LiPS4 in C2/m, gap: HSE06, wavelength: 589, thickness: 500 / r²SCAN+rVV10 with independent particles and HSE06's gap, at 589 nm / refractive index at 589 nm, if that lies below the direct gap: 2.21 / birefringence at 589 nm, if that lies below the direct gap: 0.388
arsenic trioxide (As₂O₃) in Fdd2, gap: HSE06, wavelength: 589, thickness: 500 / r²SCAN+rVV10 with independent particles and HSE06's gap, at 589 nm / refractive index at 589 nm, if that lies below the direct gap: 1.93 / birefringence at 589 nm, if that lies below the direct gap: 0.140
zinc sulfate (ZnSO₄) in I4̄, gap: HSE06, wavelength: 589, thickness: 500 / r²SCAN with independent particles and HSE06's gap, at 589 nm / refractive index at 589 nm, if that lies below the direct gap: 1.55 / birefringence at 589 nm, if that lies below the direct gap: 0.009
BaBiO₂I in Cmcm, gap: HSE06, wavelength: 589, thickness: 500 / r²SCAN+rVV10 with independent particles and HSE06's gap, at 589 nm / refractive index at 589 nm, if that lies below the direct gap: 2.19 / birefringence at 589 nm, if that lies below the direct gap: 0.112
BaYCuS₃ in Cmcm, gap: HSE06, wavelength: 589, thickness: 500 / r²SCAN with independent particles and HSE06's gap, at 589 nm / refractive index at 589 nm, if that lies below the direct gap: 2.54 / birefringence at 589 nm, if that lies below the direct gap: 0.084
ordered AgI₀.₇₅Br₀.₂₅ in Pm3̄m, gap: HSE06, wavelength: 589, thickness: 500 / r²SCAN+rVV10 with independent particles and HSE06's gap, at 589 nm / refractive index at 589 nm, if that lies below the direct gap: 2.60 / birefringence at 589 nm, if that lies below the direct gap: 0.000
ordered Mg₀.₅Zn₀.₅SiP₂ in Pc, gap: HSE06, wavelength: 589, thickness: 500 / r²SCAN with independent particles and HSE06's gap, at 589 nm / refractive index at 589 nm, if that lies below the direct gap: 3.14 / birefringence at 589 nm, if that lies below the direct gap: 0.053
SrCuSF in P4/nmm, gap: HSE06, wavelength: 589, thickness: 500 / r²SCAN+rVV10 with independent particles and HSE06's gap, at 589 nm / refractive index at 589 nm, if that lies below the direct gap: 2.31 / birefringence at 589 nm, if that lies below the direct gap: 0.155
BaSbO₃ in R3̄, gap: HSE06, wavelength: 589, thickness: 500 / r²SCAN+rVV10 with independent particles and HSE06's gap, at 589 nm / refractive index at 589 nm, if that lies below the direct gap: 2.65 / birefringence at 589 nm, if that lies below the direct gap: 0.023